Calculated properties

Calculations on F on O's site in Pr2(HPO3)3·H2O [P21/c] (site 4e at 0.34 0.12 0.8) with HSE (remark: 4f levels left out) yield an E(+1/-1) - E_VBM of 4.13 eV and an E_CBM - E(+1/-1) of 3.30 eV.